Simulation summary

crystal	symmetry	method	DOS(E$_{F}$) [per eV per atom]
MgGaSn	I4mm	DFT-r2SCAN	0.41